Computed values

Compound, Symmetry, Theory, Result
Al2CuRu, Cmme, vdW-DF-C09, unit cell volume (16 atoms) 212.5 Å³; volume per atom 13.28 Å³
Au2Pd9W, I4/mmm, DFT-PBEsol, unit cell volume 717.7 Å³; number of atoms in the cell 48
MgLaSrSbO6, Pc, DFT-r2SCAN, unit cell volume (Z = 2) 253.4 Å³
Ga3Th4La3, P4/mbm, DFT-r2SCAN, unit cell volume 1199 Å³; number of formula units Z 4
chalcopyrite SnBeP2, -, DFT-r2SCAN, unit cell volume (16 atoms) 318.4 Å³
Na8HP3O12, Pmn21, DFT-r2SCAN, unit cell volume (Z = 2) 646.1 Å³
Ta3ZrLaO11, C2, DFT-r2SCAN, unit cell volume 856.3 Å³; number of formula units Z 4
Zr4RhIn, P4/mmm, DFT-HSE06, unit cell volume 125.9 Å³; number of formula units Z 1; volume per atom 20.99 Å³
Mo2VO6, P42/mnm, r²SCAN+U+rVV10, unit cell volume 196.2 Å³; number of atoms in the cell 18
VWTa2O8, P2/m, DFT (LDA), unit cell volume 129.7 Å³; number of atoms in the cell 12; volume per atom 10.80 Å³
MnLiSe2, P-3m1, DFT-r2SCAN, unit cell volume (4 atoms) 75.84 Å³
NbZr2HfSe8, Pmm2, SevenNet-l3i5 (machine-learned potential), unit cell volume (Z = 1) 285.8 Å³
Ni5PdCo, Imm2, DFT-PBEsol, unit cell volume (Z = 2) 154.9 Å³
Mn4ThLi2Ge4, I4/mmm, DFT-r2SCAN, unit cell volume 403.5 Å³; number of atoms in the cell 22; volume per atom 18.34 Å³
Al2Cr2BaO7, Cmcm, PBE+U, unit cell volume (48 atoms) 627.8 Å³
Sr2TiSnO6, Fm-3m, AM05, unit cell volume (40 atoms) 512.1 Å³